Simulation summary

We ran r2SCAN on Y2CuZn4Ga3 [P-4m2] and found that its unit cell volume is 175.6 Å³, its number of formula units Z is 1 and its volume per atom is 17.56 Å³.
We ran r2SCAN on CaPt6Ga4 [P-6m2] and found that its unit cell volume (Z = 1) is 180.5 Å³ and its volume per atom is 16.41 Å³.
When Sn4RuP4 [P1] is calculated with PET-MAD-S 1.6 (machine-learned potential), the unit cell volume (Z = 1) is 199.7 Å³.
We ran r2SCAN on Lu2Au [Pnma] and found that its unit cell volume is 290.3 Å³ and its number of formula units Z is 4.
When Y2CoPdC [P4/mmm] is calculated with SCAN+rVV10, the unit cell volume is 86.81 Å³ and the number of atoms in the cell is 5.
When Li7AlNb2O10 [P-1] is calculated with r2SCAN, the unit cell volume (20 atoms) is 180.0 Å³.
When Al4As3P [P-43m] is calculated with PBEsol, the unit cell volume is 181.5 Å³ and the number of formula units Z is 1.
We ran HSE06 on CsNa2Au3Sb2 [R-3m] and found that its unit cell volume (hexagonal axes) is 698.6 Å³ and its number of atoms in the cell is 24.
We ran r²SCAN+rVV10 on Rb4CaF6 [R-3c] and found that its unit cell volume (hexagonal axes) is 1301 Å³ and its number of formula units Z is 6.
When LiNbRhIn [F-43m] is calculated with PET-OMat-S (machine-learned potential), the unit cell volume (16 atoms) is 256.6 Å³ and the volume per atom is 16.04 Å³.
We ran r2SCAN on tantalum diarsenide [C2/m] and found that its unit cell volume (12 atoms) is 217.0 Å³.
We ran r2SCAN on Mn3Co4Si [R-3m] and found that its unit cell volume (hexagonal axes) is 268.1 Å³ and its number of atoms in the cell is 24.